{"formula": "BaO8Rh4", "sg": "R-3m", "xc": "r²SCAN", "spin polarisation of current [%]": 4}
{"formula": "CrCsO6Pu", "sg": "Imma", "xc": "r²SCAN+U", "spin polarisation of current [%]": 100}